Calculated properties

Task: estimate the DFT-r2SCAN result for calcium metaniobate (space group C2/m, No. 12) (300 K).
Answer: κ_L ∥ a (within one 100 nm grain) 3.9 W m⁻¹ K⁻¹, lattice thermal conductivity along the b axis within a single 100 nm grain 7.3 W m⁻¹ K⁻¹ and lattice thermal conductivity along the c axis within a single 100 nm grain 3.1 W m⁻¹ K⁻¹

Q: What does r²SCAN+rVV10 give for Sr2Ca2Sb2O (space group I4/mmm) (at 300 K)?
A: The κ_L ∥ a (within one 100 nm grain) is 4.1 W m⁻¹ K⁻¹, the lattice thermal conductivity along the b axis within a single 100 nm grain is 4.1 W m⁻¹ K⁻¹ and the lattice thermal conductivity along the c axis within a single 100 nm grain is 1.2 W m⁻¹ K⁻¹.

Q: What does r²SCAN+rVV10 give for Sr4AsPBr2 (space group P2/m, No. 10) (600 K)?
A: The κ_L ∥ a (within one 100 nm grain) is 0.93 W m⁻¹ K⁻¹, the lattice thermal conductivity along the b axis within a single 100 nm grain is 1.0 W m⁻¹ K⁻¹ and the lattice thermal conductivity along the c axis within a single 100 nm grain is 0.62 W m⁻¹ K⁻¹.

Q: What does DFT-r2SCAN give for BaLa2ZnS5 (space group I4/mcm, No. 140) (300 K)?
A: The κ_L ∥ a (within one 100 nm grain) is 1.1 W m⁻¹ K⁻¹, the lattice thermal conductivity along the b axis within a single 100 nm grain is 1.1 W m⁻¹ K⁻¹ and the lattice thermal conductivity along the c axis within a single 100 nm grain is 1.1 W m⁻¹ K⁻¹.

Task: estimate the DFT-r2SCAN result for MgSn2O3 (space group Pnma, No. 62) (600 K).
Answer: κ_L ∥ a (within one 100 nm grain) 1.2 W m⁻¹ K⁻¹, lattice thermal conductivity along the b axis within a single 100 nm grain 2.6 W m⁻¹ K⁻¹ and lattice thermal conductivity along the c axis within a single 100 nm grain 1.4 W m⁻¹ K⁻¹

Task: estimate the DFT-r2SCAN result for Sr2PtRuO6 (space group C2/m, No. 12) (300 K).
Answer: κ_L ∥ a (within one 100 nm grain) 2.5 W m⁻¹ K⁻¹, lattice thermal conductivity along the b axis within a single 100 nm grain 3.9 W m⁻¹ K⁻¹ and lattice thermal conductivity along the c axis within a single 100 nm grain 4.4 W m⁻¹ K⁻¹

Q: What does DFT-r2SCAN give for CuRhAsO6 (space group P-31c, No. 163) (600 K)?
A: The κ_L ∥ a (within one 100 nm grain) is 4.0 W m⁻¹ K⁻¹, the lattice thermal conductivity along the b axis within a single 100 nm grain is 4.0 W m⁻¹ K⁻¹ and the lattice thermal conductivity along the c axis within a single 100 nm grain is 2.5 W m⁻¹ K⁻¹.

Task: estimate the DFT-r2SCAN result for InAl3(BO3)4 (space group R32, No. 155) (300 K).
Answer: κ_L ∥ a (within one 100 nm grain) 6.5 W m⁻¹ K⁻¹, lattice thermal conductivity along the b axis within a single 100 nm grain 6.5 W m⁻¹ K⁻¹ and lattice thermal conductivity along the c axis within a single 100 nm grain 7.4 W m⁻¹ K⁻¹

Task: estimate the r²SCAN+rVV10 result for K3ScP2 (space group Ibam, No. 72) (600 K).
Answer: κ_L ∥ a (within one 100 nm grain) 0.56 W m⁻¹ K⁻¹, lattice thermal conductivity along the b axis within a single 100 nm grain 0.61 W m⁻¹ K⁻¹ and lattice thermal conductivity along the c axis within a single 100 nm grain 0.96 W m⁻¹ K⁻¹

Task: estimate the DFT-r2SCAN result for Li4SrN2 (space group I4_1/amd, No. 141) (300 K).
Answer: κ_L ∥ a (within one 100 nm grain) 8.5 W m⁻¹ K⁻¹, lattice thermal conductivity along the b axis within a single 100 nm grain 8.5 W m⁻¹ K⁻¹ and lattice thermal conductivity along the c axis within a single 100 nm grain 2.0 W m⁻¹ K⁻¹

Task: estimate the r²SCAN+U result for CuFeAlO4 (space group P2_1, No. 4) (600 K).
Answer: κ_L ∥ a (within one 100 nm grain) 3.3 W m⁻¹ K⁻¹, lattice thermal conductivity along the b axis within a single 100 nm grain 2.8 W m⁻¹ K⁻¹ and lattice thermal conductivity along the c axis within a single 100 nm grain 2.7 W m⁻¹ K⁻¹

Task: estimate the DFT-r2SCAN result for ZnH2Se2O8 (space group P2_1/c, No. 14) (300 K).
Answer: lattice thermal conductivity along the b axis within a single 100 nm grain 1.6 W m⁻¹ K⁻¹